Task: estimate the r²SCAN result for the Cu 2p core level of Ca₂CuO₃ (dicalcium cuprate) (Immm) (reference: copper, in space group 225) (remark: Divalent Cu's line probably comes out about 2 eV too low, so even the shift's sign may be wrong).
Answer: core-level shift in the initial-state approximation 0.27 eV

Q: What does r²SCAN give for Co₄Ni₇Rh (P1̄)?
A: The NN Co–Co separation is 2.42 Å, the closest Co–Ni contact distance is 2.42 Å, the NN Ni–Ni separation is 2.43 Å and the closest Ni–Rh contact distance is 2.50 Å.

Q: What does r²SCAN give for a (511)-oriented surface of CaTe₂ (Pa3̄) (remark: may be polar)?
A: The E_surf is 0.4 J/m2.

Q: What does r²SCAN give for CaLa4Si3O13 (P-3)?
A: The ΔH_f is -3.6 eV atom⁻¹.

Task: estimate the PET-OMat-S (machine-learned potential) result for AlGa₃N₃Sb (Cm) (ε_biax = +2.4% in the (001) plane).
Answer: E_strain 8.652 meV atom⁻¹ and direction-averaged in-plane stress σ_ip (positive for tension) 3.648 GPa

Q: What does HSE give for the point defect Al_Mg in Mg₂SSe₂Zn (Cmc2₁)?
A: The charge-state transition level (+1/0) referenced to the VBM is 3.48 eV, the charge-state transition level (+1/0) under the CBM is 0.05 eV, the charge-state transition level (0/-1) referenced to the VBM is 3.53 eV and the charge-state transition level (0/-1) under the CBM is 0.01 eV.

Q: What does r²SCAN give for B₈Ge₂H₂K₄O₁₉ (C2/c)?
A: The 1s-projected electron count per H site in the occupied bands is 0.4, the normalized first moment of the occupied H 1s projected density of states about the VBM is -7.21 eV, the 2p-projected electron count per B site in the occupied bands is 1.1, the normalized first moment of the occupied B 2p projected density of states about the VBM is -5.05 eV, the 2p-projected electron count per O site in the occupied bands is 5.0 and the normalized first moment of the occupied O 2p projected density of states about the VBM is -3.10 eV.

Task: estimate the r2SCAN and HSE06 result for Ag2PdCr2S6 (C2/m).
Answer: strongest infrared line wavenumber 333 cm^-1, infrared intensity I_IR of the strongest IR-active phonon 633 km/mol, total IR intensity 1587 km/mol and highest polar longitudinal optical phonon frequency 395 cm^-1

Q: What does phonons at Γ and the response to a field (r2SCAN+rVV10) give for Be₃As₂ (beryllium arsenide) (I4̄2d) (temperature: 300, bands: hse06, carriers: electrons, doping: 19)?
A: The relative permittivity ε_r (static, AMSET input) is 16.3 and the effective polar-optical-phonon (POP) energy is 53 meV.

Q: What does GGA-PBEsol give for BBaSe₃ (P1) (fixed BaBS₃ cell)?
A: The lowest optical-branch frequency at the BZ center (negative for an imaginary mode) is 54.50 cm^-1.

Q: What does r2SCAN+rVV10 with HSE06 band edges give for the cubic CeO₂(110)/double perovskite Ca₃WO₆(010) heterojunction?
A: The valence band offset of the film with respect to the substrate is -0.19 eV and the conduction band offset of the film with respect to the substrate is -1.33 eV.

Q: What does r2SCAN+rVV10 give for C18H26Cl2N2 (P-1)?
A: The main component V_zz of the EFG tensor at N is 2.66 ×10²¹ V/m², the N-site field-gradient asymmetry parameter is 0.20, the magnitude of the N quadrupole coupling constant is 1.31 MHz, the maximum nitrogen nuclear quadrupole resonance (NQR) frequency is 1.05 MHz, the main component V_zz of the EFG tensor at Cl is 3.64 ×10²¹ V/m² and the Cl-site field-gradient asymmetry parameter is 0.51.

Task: estimate the GGA-PBEsol result for CdFe₂Ti (P4/mmm) (remark: doubtful).
Answer: lowest optical-branch frequency at the BZ center (negative for an imaginary mode) 136.6 cm^-1

Q: What does r²SCAN give for Fe₅Pt₄Rh (Pmmm)?
A: The volume per atom is 14 Å³ per atom.

Q: What does r²SCAN give for Co₂FeGaIn₃ (C2/m) (remark: doubtful)?
A: The mean separation ⟨d⟩ between indium and its 6 closest neighbors is 2.664 Å and the mean separation ⟨d⟩ between gallium and its 6 closest neighbors is 2.639 Å.

Task: estimate the r²SCAN result for BaCa2MgCd5AsP5 (P3m1).
Answer: volume per atom 24 Å³ per atom